DFT results

C$_{16}$H$_{12}$N$_{2}$O$_{5}$Pb in #15 was studied in r2SCAN+rVV10, where its energy above the hull (EAH) equals 200 meV atom⁻¹, its cohesive energy per atom equals 5.25 eV per atom, its mass per unit volume equals 2.27 g cm⁻³ and its ΔH$_{f}$ (incl. SOC) equals -0.288 eV per atom.
Within DFT-r2SCAN, Ag$_{2}$Si$_{2}$O$_{5}$ in #60 is found to have an energy above the hull (EAH) of 40 meV atom⁻¹, a cohesive energy per atom of 5.28 eV per atom and a mass per unit volume of 4.63 g cm⁻³.
Within DFT-r2SCAN, NaEu(CO3)2 in Pmc21 is found to have an energy above the hull (EAH) of 0.0 meV atom⁻¹, a cohesive energy per atom of 5.68 eV per atom and a mass per unit volume of 4.31 g cm⁻³.
C6H9NO6 in Cc was studied in r2SCAN+rVV10, where its energy above the hull (EAH) equals 154 meV atom⁻¹, its cohesive energy per atom equals 4.72 eV per atom and its mass per unit volume equals 1.75 g cm⁻³.
In the lab, Cs2GeTe4 (orthorhombic) shows a density of 5.06 g/cm³ (single crystal, X-ray density from lattice parameters). Cs$_{2}$GeTe$_{4}$ in #62 was studied in r2SCAN+rVV10, where its energy above the hull (EAH) equals 0.0 meV atom⁻¹, its cohesive energy per atom equals 2.96 eV per atom, its mass per unit volume equals 5.09 g cm⁻³ and its ΔH$_{f}$ (incl. SOC) equals -0.725 eV per atom.
Within r2SCAN+U, Rb$_{2}$CoF$_{4}$ in #139 is found to have an energy above the hull (EAH) of 0.0 meV atom⁻¹ and a mass per unit volume of 4.33 g cm⁻³.
Tm3U2O10 in C2/m was studied in r2SCAN+U (remark: 4f levels left out), where its energy above the hull (EAH) equals 5 meV atom⁻¹, its mass per unit volume equals 10.41 g cm⁻³ and its net magnetisation without the 4f contribution equals 1 μB per formula unit.
In the lab, BaAl (phase not stated) shows a density of 3.924 g/cm³ (X-ray density). Within r2SCAN+rVV10, BaAl in #166 is found to have an energy above the hull (EAH) of 28 meV atom⁻¹, a cohesive energy per atom of 3.23 eV per atom and a mass per unit volume of 3.26 g cm⁻³.
Ce2US6 in Immm was studied in DFT-r2SCAN, where its energy above the hull (EAH) equals 41 meV atom⁻¹, its cohesive energy per atom equals 5.42 eV per atom, its mass per unit volume equals 5.62 g cm⁻³ and its ΔH$_{f}$ (incl. SOC) equals -1.972 eV per atom.
Within r2SCAN+rVV10, K$_{2}$Cu$_{2}$ZrTe$_{4}$ in #21 is found to have an energy above the hull (EAH) of 14 meV atom⁻¹, a cohesive energy per atom of 3.75 eV per atom, a mass per unit volume of 4.98 g cm⁻³ and a ΔH$_{f}$ (incl. SOC) of -0.848 eV per atom.
In the lab, RbIO3 (perovskite type) shows a density of 4.68 g/cm³ (X-ray cell volume). Within DFT-r2SCAN, rubidium iodate (RbIO$_{3}$) in #31 is found to have an energy above the hull (EAH) of 0.0 meV atom⁻¹, a cohesive energy per atom of 3.11 eV per atom, a mass per unit volume of 4.62 g cm⁻³ and a ΔH$_{f}$ (incl. SOC) of -0.992 eV per atom.
RbYVCl6 in P-31c was studied in r2SCAN+U+rVV10, where its energy above the hull (EAH) equals 37 meV atom⁻¹ and its mass per unit volume equals 2.65 g cm⁻³.
Ca$_{2}$PbCoCl$_{8}$ in #10 was studied in r2SCAN+U+rVV10, where its energy above the hull (EAH) equals 57 meV atom⁻¹, its mass per unit volume equals 3.31 g cm⁻³ and its ΔH$_{f}$ (incl. SOC) equals -1.896 eV per atom.
Nd$_{2}$ZrSe$_{5}$ in #62 was studied in DFT-r2SCAN (remark: 4f levels left out), where its energy above the hull (EAH) equals 0.0 meV atom⁻¹ and its mass per unit volume equals 6.52 g cm⁻³.
C$_{18}$H$_{10}$F$_{2}$N$_{2}$O$_{4}$ in #2 was studied in r2SCAN+rVV10, where its energy above the hull (EAH) equals 326 meV atom⁻¹, its cohesive energy per atom equals 5.40 eV per atom and its mass per unit volume equals 1.65 g cm⁻³.
When LaF3 (P-3c1) is measured, the cohesive energy is 6.13 eV per atom (heats of formation) and the density is 5.936 g/cm³. lanthanum(III) fluoride (LaF$_{3}$) in #185 was studied in DFT-r2SCAN, where its energy above the hull (EAH) equals 0.0 meV atom⁻¹, its cohesive energy per atom equals 6.15 eV per atom and its mass per unit volume equals 5.95 g cm⁻³.
Within DFT-r2SCAN, TlInGa$_{2}$F$_{8}$ in #164 is found to have an energy above the hull (EAH) of 150 meV atom⁻¹, a cohesive energy per atom of 3.88 eV per atom, a mass per unit volume of 3.81 g cm⁻³ and a ΔH$_{f}$ (incl. SOC) of -2.430 eV per atom.
CsRbTeSe in #156 was studied in r2SCAN+rVV10, where its energy above the hull (EAH) equals 37 meV atom⁻¹, its cohesive energy per atom equals 2.78 eV per atom, its mass per unit volume equals 3.94 g cm⁻³ and its ΔH$_{f}$ (incl. SOC) equals -1.074 eV per atom.
Within r2SCAN+rVV10, ErHBr$_{2}$ in #160 (remark: 4f levels left out) is found to have an energy above the hull (EAH) of 0.0 meV atom⁻¹ and a mass per unit volume of 6.37 g cm⁻³.
Sr2HfGeO6 in P4/mmm was studied in DFT-r2SCAN, where its energy above the hull (EAH) equals 69 meV atom⁻¹, its cohesive energy per atom equals 6.11 eV per atom, its mass per unit volume equals 6.90 g cm⁻³ and its ΔH$_{f}$ (incl. SOC) equals -3.017 eV per atom.
magnesium selenate (MgSeO$_{4}$) in #62 was studied in DFT-r2SCAN, where its energy above the hull (EAH) equals 0.0 meV atom⁻¹, its cohesive energy per atom equals 4.17 eV per atom and its mass per unit volume equals 3.73 g cm⁻³.
Within r2SCAN+rVV10, vanadium(IV) telluride (VTe$_{2}$) in #194 is found to have an energy above the hull (EAH) of 123 meV atom⁻¹, a cohesive energy per atom of 3.74 eV per atom, a mass per unit volume of 6.60 g cm⁻³ and a ΔH$_{f}$ (incl. SOC) of -0.420 eV per atom.
Within r2SCAN+rVV10, K8Bi2Po in Immm is found to have an energy above the hull (EAH) of 2 meV atom⁻¹, a cohesive energy per atom of 2.01 eV per atom, a mass per unit volume of 3.43 g cm⁻³ and a ΔH$_{f}$ (incl. SOC) of -0.632 eV per atom.
mercury(II) hydroxide nitrate (Hg(NO$_{3}$)(OH)) in #14 was studied in r2SCAN+rVV10, where its energy above the hull (EAH) equals 0.0 meV atom⁻¹, its cohesive energy per atom equals 3.31 eV per atom, its mass per unit volume equals 5.73 g cm⁻³ and its ΔH$_{f}$ (incl. SOC) equals -0.555 eV per atom.